SnBiSbO6 (space group P-31c) was studied in r2SCAN meta-GGA, where its isochoric heat capacity (50 K) equals 33.3 J/(mol K), its isochoric heat capacity (100 K) equals 73.8 J/(mol K), its isochoric heat capacity (200 K) equals 136.8 J/(mol K), its isochoric heat capacity (298 K) equals 171.9 J/(mol K), its isochoric heat capacity (600 K) equals 208.8 J/(mol K) and its isochoric heat capacity (1000 K) equals 218.7 J/(mol K).
SnZnGe2O6 (space group C2/c) was studied in r2SCAN meta-GGA, where its isochoric heat capacity (50 K) equals 45 J/(mol K), its isochoric heat capacity (100 K) equals 96 J/(mol K), its isochoric heat capacity (200 K) equals 157 J/(mol K), its isochoric heat capacity (298 K) equals 190 J/(mol K), its isochoric heat capacity (600 K) equals 229 J/(mol K) and its isochoric heat capacity (1000 K) equals 241 J/(mol K).
Within r2SCAN meta-GGA, double perovskite NbGaCa2O6 is found to have an isochoric heat capacity (50 K) of 21 J/(mol K), an isochoric heat capacity (100 K) of 76 J/(mol K), an isochoric heat capacity (200 K) of 156 J/(mol K), an isochoric heat capacity (298 K) of 195 J/(mol K), an isochoric heat capacity (600 K) of 233 J/(mol K) and an isochoric heat capacity (1000 K) of 243 J/(mol K).
VMnMg6O8 (space group P4/mmm) was studied in r2SCAN+U, where its isochoric heat capacity (50 K) equals 13 J/(mol K), its isochoric heat capacity (100 K) equals 82 J/(mol K), its isochoric heat capacity (200 K) equals 230 J/(mol K), its isochoric heat capacity (298 K) equals 304 J/(mol K), its isochoric heat capacity (600 K) equals 371 J/(mol K) and its isochoric heat capacity (1000 K) equals 389 J/(mol K).
Within r2SCAN+U, Cr4FeMgO8 (space group Cm) is found to have an isochoric heat capacity (50 K) of 18 J/(mol K), an isochoric heat capacity (100 K) of 70 J/(mol K), an isochoric heat capacity (200 K) of 183 J/(mol K), an isochoric heat capacity (298 K) of 251 J/(mol K), an isochoric heat capacity (600 K) of 319 J/(mol K) and an isochoric heat capacity (1000 K) of 337 J/(mol K).
Within r2SCAN+rVV10, SnIn2ZnAs4 (space group I-42m) is found to have an isochoric heat capacity (50 K) of 69.6 J/(mol K), an isochoric heat capacity (100 K) of 132.8 J/(mol K), an isochoric heat capacity (200 K) of 177.6 J/(mol K), an isochoric heat capacity (298 K) of 188.8 J/(mol K), an isochoric heat capacity (600 K) of 196.8 J/(mol K) and an isochoric heat capacity (1000 K) of 198.4 J/(mol K).
potassium tetrachlorogallate (KGaCl4) (space group Pnna) was studied in r2SCAN+rVV10, where its isochoric heat capacity (50 K) equals 61.2 J/(mol K), its isochoric heat capacity (100 K) equals 100.2 J/(mol K), its isochoric heat capacity (200 K) equals 129.6 J/(mol K), its isochoric heat capacity (298 K) equals 139.2 J/(mol K), its isochoric heat capacity (600 K) equals 147.0 J/(mol K) and its isochoric heat capacity (1000 K) equals 148.8 J/(mol K).
Within r2SCAN meta-GGA, alpha-hafnium (Hf) is found to have an isochoric heat capacity (50 K) of 12.3 J/(mol K), an isochoric heat capacity (100 K) of 20.4 J/(mol K), an isochoric heat capacity (200 K) of 23.7 J/(mol K), an isochoric heat capacity (298 K) of 24.4 J/(mol K), an isochoric heat capacity (600 K) of 24.8 J/(mol K) and an isochoric heat capacity (1000 K) of 24.9 J/(mol K). When it is measured, the heat capacity is 26.1 J/(mol K) (hexagonal).
Within r2SCAN+rVV10, NaSn(C2O4)F·H2O (space group P-1) is found to have an isochoric heat capacity (50 K) of 44 J/(mol K), an isochoric heat capacity (100 K) of 97 J/(mol K), an isochoric heat capacity (200 K) of 155 J/(mol K), an isochoric heat capacity (298 K) of 187 J/(mol K), an isochoric heat capacity (600 K) of 238 J/(mol K) and an isochoric heat capacity (1000 K) of 264 J/(mol K).
BaCuO4 (space group P-1) was studied in r2SCAN meta-GGA, where its isochoric heat capacity (50 K) equals 29.4 J/(mol K), its isochoric heat capacity (100 K) equals 63.0 J/(mol K), its isochoric heat capacity (200 K) equals 100.2 J/(mol K), its isochoric heat capacity (298 K) equals 118.2 J/(mol K), its isochoric heat capacity (600 K) equals 138.6 J/(mol K) and its isochoric heat capacity (1000 K) equals 145.2 J/(mol K).
Within r2SCAN+rVV10, IrAuF6 (space group P-1) is found to have an isochoric heat capacity (50 K) of 46.4 J/(mol K), an isochoric heat capacity (100 K) of 89.6 J/(mol K), an isochoric heat capacity (200 K) of 140.8 J/(mol K), an isochoric heat capacity (298 K) of 165.6 J/(mol K), an isochoric heat capacity (600 K) of 189.6 J/(mol K) and an isochoric heat capacity (1000 K) of 196.0 J/(mol K).
Within r2SCAN+rVV10, Rb2Hg2PdBr8 (space group C2/m) is found to have an isochoric heat capacity (50 K) of 198 J/(mol K), an isochoric heat capacity (100 K) of 269 J/(mol K), an isochoric heat capacity (200 K) of 307 J/(mol K), an isochoric heat capacity (298 K) of 316 J/(mol K), an isochoric heat capacity (600 K) of 322 J/(mol K) and an isochoric heat capacity (1000 K) of 324 J/(mol K).
SnCoF6 (space group R-3) was studied in r2SCAN+U, where its isochoric heat capacity (50 K) equals 33.6 J/(mol K), its isochoric heat capacity (100 K) equals 84.0 J/(mol K), its isochoric heat capacity (200 K) equals 140.8 J/(mol K), its isochoric heat capacity (298 K) equals 166.4 J/(mol K), its isochoric heat capacity (600 K) equals 189.6 J/(mol K) and its isochoric heat capacity (1000 K) equals 196.0 J/(mol K).
Within r2SCAN meta-GGA, CuCaO2 (space group Cmmm) is found to have an isochoric heat capacity (50 K) of 11.2 J/(mol K), an isochoric heat capacity (100 K) of 36.0 J/(mol K), an isochoric heat capacity (200 K) of 68.4 J/(mol K), an isochoric heat capacity (298 K) of 82.4 J/(mol K), an isochoric heat capacity (600 K) of 94.8 J/(mol K) and an isochoric heat capacity (1000 K) of 98.0 J/(mol K).
Within r2SCAN meta-GGA, NbTi7N8 (space group Fm-3m) is found to have an isochoric heat capacity (50 K) of 22 J/(mol K), an isochoric heat capacity (100 K) of 101 J/(mol K), an isochoric heat capacity (200 K) of 227 J/(mol K), an isochoric heat capacity (298 K) of 298 J/(mol K), an isochoric heat capacity (600 K) of 368 J/(mol K) and an isochoric heat capacity (1000 K) of 387 J/(mol K).
Within r2SCAN+U, SrFe3(P2O7)2 (space group P21/c) is found to have an isochoric heat capacity (50 K) of 53 J/(mol K), an isochoric heat capacity (100 K) of 152 J/(mol K), an isochoric heat capacity (200 K) of 286 J/(mol K), an isochoric heat capacity (298 K) of 363 J/(mol K), an isochoric heat capacity (600 K) of 475 J/(mol K) and an isochoric heat capacity (1000 K) of 519 J/(mol K).
Within r2SCAN+U, MoMn2CaBa4O12 (space group R3m) is found to have an isochoric heat capacity (50 K) of 98 J/(mol K), an isochoric heat capacity (100 K) of 200 J/(mol K), an isochoric heat capacity (200 K) of 330 J/(mol K), an isochoric heat capacity (298 K) of 398 J/(mol K), an isochoric heat capacity (600 K) of 468 J/(mol K) and an isochoric heat capacity (1000 K) of 486 J/(mol K).
Ru2SrO6 (space group P-31m) was studied in r2SCAN meta-GGA, where its isochoric heat capacity (50 K) equals 28.8 J/(mol K), its isochoric heat capacity (100 K) equals 70.2 J/(mol K), its isochoric heat capacity (200 K) equals 134.1 J/(mol K), its isochoric heat capacity (298 K) equals 170.1 J/(mol K), its isochoric heat capacity (600 K) equals 207.9 J/(mol K) and its isochoric heat capacity (1000 K) equals 217.8 J/(mol K).
Within r2SCAN meta-GGA, ZrBaN2 (space group P4/nmm) is found to have an isochoric heat capacity (50 K) of 21.6 J/(mol K), an isochoric heat capacity (100 K) of 44.0 J/(mol K), an isochoric heat capacity (200 K) of 69.6 J/(mol K), an isochoric heat capacity (298 K) of 82.0 J/(mol K), an isochoric heat capacity (600 K) of 94.4 J/(mol K) and an isochoric heat capacity (1000 K) of 97.6 J/(mol K).
C14 Mg2Y was studied in r2SCAN meta-GGA, where its isochoric heat capacity (50 K) equals 22.5 J/(mol K), its isochoric heat capacity (100 K) equals 48.9 J/(mol K), its isochoric heat capacity (200 K) equals 66.3 J/(mol K), its isochoric heat capacity (298 K) equals 70.8 J/(mol K), its isochoric heat capacity (600 K) equals 73.8 J/(mol K) and its isochoric heat capacity (1000 K) equals 74.4 J/(mol K).
Within r2SCAN meta-GGA, gallium oxide (Ga2O3) (space group Pbcn) is found to have an isochoric heat capacity (50 K) of 8.0 J/(mol K), an isochoric heat capacity (100 K) of 31.0 J/(mol K), an isochoric heat capacity (200 K) of 70.5 J/(mol K), an isochoric heat capacity (298 K) of 92.5 J/(mol K), an isochoric heat capacity (600 K) of 115.0 J/(mol K) and an isochoric heat capacity (1000 K) of 121.0 J/(mol K). When Ga2O3 (rhombic) is measured, the heat capacity is 92.1 J/(mol K) (298 K).
Within r2SCAN meta-GGA, Pb2O5Se (space group C2/m) is found to have an isochoric heat capacity (50 K) of 62.4 J/(mol K), an isochoric heat capacity (100 K) of 96.8 J/(mol K), an isochoric heat capacity (200 K) of 137.6 J/(mol K), an isochoric heat capacity (298 K) of 159.2 J/(mol K), an isochoric heat capacity (600 K) of 185.6 J/(mol K) and an isochoric heat capacity (1000 K) of 194.4 J/(mol K).
RuO2F (space group Pnna) was studied in r2SCAN meta-GGA, where its isochoric heat capacity (50 K) equals 11.6 J/(mol K), its isochoric heat capacity (100 K) equals 29.6 J/(mol K), its isochoric heat capacity (200 K) equals 58.8 J/(mol K), its isochoric heat capacity (298 K) equals 75.2 J/(mol K), its isochoric heat capacity (600 K) equals 92.0 J/(mol K) and its isochoric heat capacity (1000 K) equals 96.8 J/(mol K).
Within r2SCAN meta-GGA, Ni4Ta5P4 (space group I4/m) is found to have an isochoric heat capacity (50 K) of 60 J/(mol K), an isochoric heat capacity (100 K) of 160 J/(mol K), an isochoric heat capacity (200 K) of 255 J/(mol K), an isochoric heat capacity (298 K) of 287 J/(mol K), an isochoric heat capacity (600 K) of 315 J/(mol K) and an isochoric heat capacity (1000 K) of 321 J/(mol K).